At the PET-OMat-S (machine-learned potential) level, In2GaSb3 (space group I-4m2) shows a unit cell volume (12 atoms) of 411.8 Å³ and a volume per atom of 34.32 Å³.